First-principles data

Compound	Symmetry	Functional	Result
Ag9Cu	P4/m	MACE-MPA-0 (machine-learned potential)	G_Hill 26.06 GPa; VRH Young's modulus 70.96 GPa; elastic tensor component C11 112.7 GPa; elastic tensor component C12 65.96 GPa; elastic tensor component C13 76.96 GPa; elastic tensor component C33 101.9 GPa
AlB3P2Sb2	Cmm2, #35	PET-OMAD-S (machine-learned potential)	G_Hill 54.36 GPa; VRH Young's modulus 138.5 GPa; Poisson's ratio (Hill) 0.274; estimated Vickers hardness (empirical correlation) 8.208 GPa; longitudinal acoustic velocity (polycrystalline average) 6.197 km s⁻¹; transverse sound velocity vt of the polycrystalline aggregate 3.458 km s⁻¹